Task: estimate the r²SCAN+rVV10 result for a-Si₀.₉₃₅N₀.₀₆₅:H (23 at.% H, 2.150 g/cc) (remark: a learned potential made the glass).
Answer: average H Born effective charge Z* -0.58 e, average N Born effective charge Z* -3.26 e and average Si Born effective charge Z* 0.41 e

Q: What does r²SCAN+rVV10 give for a-ITO (Sn:In = 64:36) (remark: a learned potential made the glass)?
A: The average In Born effective charge Z* is 3.36 e, the average O Born effective charge Z* is -2.10 e and the average Sn Born effective charge Z* is 4.06 e.